Simulation summary

Compound  Symmetry  Functional  Remark  Result
amorphous Ge21Si9S70  -  r²SCAN+D3  a learned potential made the glass  energy of formation (E_form) -0.350 eV/atom
LuRhGe  Pnma  r²SCAN  -  Ge 4s orbital occupancy per atom 1.3; occupied Ge 4s band center relative to the Fermi level -9.38 eV; Ge 4p orbital occupancy per atom 2.9; occupied Ge 4p band center relative to the Fermi level -3.38 eV